DFT results

Sc2GeTe4 [C2/m], vacancy on the Sc sublattice, Δμ at the growth limit of lowest defect ΔHf
functional: r2SCAN+rVV10 with HSE06 band edges
remark: further charges may be stable
formation energy at the VBM for charge state 0: 1.25 eV
formation energy at the VBM for charge state -1: 1.25 eV
formation energy at the VBM for charge state -2: 1.27 eV
formation energy at the VBM for charge state -3: 1.31 eV